tetragonal Pr₂NiO₄ [P4₂/ncm, tetragonal], at a temperature of 300 K
functional: r2SCAN+U
lattice thermal conductivity (a): 3.4 W/(m K)
lattice thermal conductivity (b): 3.4 W/(m K)
lattice thermal conductivity (c): 3.6 W/(m K)

monoclinic FeSbSe [P2₁/c, monoclinic]
functional: r²SCAN
electronic permittivity: 23.7
ionic permittivity: 11.4
refractive index: 4.86
birefringence: 0.123
reflectance below the gap: 0.434
electronic polarisability: 11.4 Å³ per formula unit

orthorhombic CaYCuTe₂S [Cmcm, orthorhombic], Cu vacancy diffusion, ion charge: 1, path: the easiest
functional: r2SCAN on a learned potential's paths
migration barrier: 0.63 eV

Pd3VTe4 [P-43m]
functional: r2SCAN+rVV10
reflectance (450 nm): 38 %
reflectance (550 nm): 41 %
reflectance (633 nm): 37 %
reflectance (650 nm): 41 %